DFT results

crystal	space group	method	Drude plasma energy [eV]	RMS Fermi speed [×10⁶ m/s]	ω$_{log}$ [meV]	α²F(ω)/ω-weighted RMS phonon energy [meV]	EPC constant λ × second moment of the phonon energy ⟨ω²⟩ [meV²]	phonon energy at which the cumulative electron-phonon coupling λ(ω) reaches half its total [meV]
TaNi2	I4/mmm	PBEsol + spin-orbit coupling	4.2	0.44	15	18	100	18